formula & symmetry & theory & result \\
\hline
Ti$_3$Cu$_4$Al$_2$ & P$\bar{3}$m1 & r²SCAN & cell volume 125.2 Å³; number of atoms in the cell 9 \\
LaAgTe$_2$ & P$\bar{4}$2$_1$m & r²SCAN+rVV10 & volume of the unit cell 263.6 Å³; number of formula units Z 2 \\